With r²SCAN, we obtain for FePd9Ga2 [P4/mmm] an energy above the convex hull of 44 meV per atom, an atomization energy per atom of 4.29 eV atom⁻¹, a Fermi-level density of states of 0.72 per eV per atom, a γ_bare of 20.4 mJ/(mol K²) and a mass density of 10.95 g/cm3.
With r²SCAN, we obtain for Pt3PdRh2 [P4/mmm] an energy above the convex hull of 2 meV per atom, an atomization energy per atom of 5.37 eV atom⁻¹, a Fermi-level density of states of 1.40 per eV per atom, a γ_bare of 19.86 mJ/(mol K²), a mass density of 16.84 g/cm3 and an E_form (SOC) of -0.038 eV atom⁻¹.
With r²SCAN, we obtain for TaNiIr2 [P4/mmm] an energy above the convex hull of 38 meV per atom, an atomization energy per atom of 7.30 eV atom⁻¹, a Fermi-level density of states of 0.34 per eV per atom, a γ_bare of 3.20 mJ/(mol K²), a mass density of 18.44 g/cm3 and an E_form (SOC) of -0.589 eV atom⁻¹.
With r²SCAN, we obtain for In3GaO6 [Ia-3] a S_vib(50 K) of 11 J/(mol K), a S_vib(100 K) of 45 J/(mol K), a S_vib(200 K) of 126 J/(mol K), a S_vib(298 K) of 196 J/(mol K), a S_vib(600 K) of 349 J/(mol K) and a S_vib(1000 K) of 471 J/(mol K).